With HSE, we obtain for Tl2BaBe2F8 (space group R-3m) a calculated band gap of 6.10 eV.
Calculations on RbSrPO4 (rubidium strontium phosphate) (space group Pnma) with HSE yield a calculated band gap of 7.05 eV.
With HSE, we obtain for RbMnBr3 (rubidium manganese bromide) (space group P6_3cm) a calculated band gap of 4.74 eV.
With HSE, we obtain for K3TaPo3Se (space group R3m) a calculated band gap of 1.61 eV.
Calculations on Cu2ZnSiTeS3 (space group Cm) with HSE yield a calculated band gap of 1.86 eV.
With HSE, we obtain for Li3Sc2PuTe6 (space group C2/m) a calculated band gap of 1.35 eV.
Calculations on Mg3Nb15Sn2 (space group P-4m2) with r²SCAN yield a calculated band gap of 0.00 eV.
With r²SCAN, we obtain for Mg3Ni4Al2 (space group P-3m1) a calculated band gap of 0.00 eV.